Simulation summary

GaBiO3 in Pcca, orthorhombic | DFT (r2SCAN) | pressure coefficient of the highest-frequency mode 4.7 cm-1/GPa | Grüneisen parameter γi of the highest-wavenumber mode 0.57 | minimum Grüneisen coefficient of vibrational modes with wavenumbers of at least 50 cm-1 -3.6 | bulk modulus (K) 89 GPa
TaTi3C4 in Pm-3m, cubic | DFT (r2SCAN) | pressure coefficient of the highest-frequency mode 3.6 cm-1/GPa | Grüneisen parameter γi of the highest-wavenumber mode 1.60 | minimum Grüneisen coefficient of vibrational modes with wavenumbers of at least 50 cm-1 1.36 | bulk modulus (K) 284 GPa